Simulation summary

| Crystal | Symmetry | Functional | Result |
|---|---|---|---|
| YFeF$_{6}$ | #225 | PET-OMat-S (machine-learned potential) | unit cell volume 566.3 Å³; number of atoms in the cell 32 |
| ordered HgSe$_{0.4}$Te$_{0.6}$ | #160 | Stillinger-Weber (force field) | unit cell volume (hexagonal axes, 30 atoms) 941.8 Å³; volume per atom 31.39 Å³ |
| TaVMo | #74 | MACE-MPA-0 (machine-learned potential) | unit cell volume (12 atoms) 190.2 Å³ |
| LaRhGa$_{5}$ | #123 | PBEsol | unit cell volume 132.7 Å³; number of atoms in the cell 7 |
| Hf2MoCN2 | Imm2, #44 | PW91 | unit cell volume (12 atoms) 139.0 Å³; volume per atom 11.59 Å³ |
| BaSr$_{2}$CaSe$_{4}$ | #65 | r2SCAN | unit cell volume 496.3 Å³; number of formula units Z 2 |
| Ag$_{7}$Pt | #12 | PBEsol | unit cell volume (16 atoms) 261.9 Å³ |
| Nb$_{4}$W | #87 | GAM | unit cell volume 177.2 Å³; number of atoms in the cell 10 |
| Eu2Cu9Co3As7 | P-6 | PBE+U | unit cell volume (21 atoms) 322.3 Å³ |
| InGaAl3Sb5 | Cm, #8 | PET-MAD-S 1.6 (machine-learned potential) | unit cell volume 608.1 Å³; number of formula units Z 2 |
| BaAg$_{2}$SnTe$_{4}$ | #23 | HSE06 | unit cell volume 560.5 Å³; number of atoms in the cell 16 |
| CsNa$_{2}$Bi | #225 | HSE06 | unit cell volume (16 atoms) 548.0 Å³; volume per atom 34.25 Å³ |
| Li$_{3}$YI$_{6}$ | #148 | r²SCAN+rVV10 | unit cell volume (hexagonal axes, Z = 3) 976.8 Å³ |
| FeV$_{2}$O$_{4}$ | #227 | r²SCAN+U | unit cell volume (56 atoms) 609.3 Å³ |
| BaBe$_{2}$(BO$_{3}$)$_{2}$ | #70 | r2SCAN | unit cell volume 959.2 Å³; number of atoms in the cell 88 |
| Ti4Al3Si4Ge | C2 | PW91 | unit cell volume (24 atoms) 369.6 Å³ |
| Zn$_{2}$GaMg | #51 | MACE-MPA-0 (machine-learned potential) | unit cell volume 137.7 Å³; number of atoms in the cell 8; volume per atom 17.22 Å³ |
| In4Ga4Se6TeS | Amm2 | PET-MAD-S 1.6 (machine-learned potential) | unit cell volume (32 atoms) 847.4 Å³ |
| rock-salt ScN | - | LDA | unit cell volume (8 atoms) 86.99 Å³; volume per atom 10.87 Å³ |
| Nb$_{3}$WC$_{4}$ | #42 | PET-OMat-S (machine-learned potential) | unit cell volume 365.9 Å³; number of formula units Z 4 |
| Ca$_{2}$OCl$_{2}$ | #166 | r²SCAN+rVV10 | unit cell volume (hexagonal axes) 311.6 Å³; number of atoms in the cell 15; volume per atom 20.77 Å³ |
| Pd$_{9}$CdIn$_{2}$ | #164 | optPBE-vdW | unit cell volume 199.6 Å³; number of formula units Z 1 |
| altaite (PbTe) | - | B3LYP | unit cell volume 296.3 Å³; number of atoms in the cell 8; volume per atom 37.04 Å³ |
| Ti$_{5}$FeIr$_{6}$ | #71 | r2SCAN | unit cell volume 350.9 Å³; number of atoms in the cell 24 |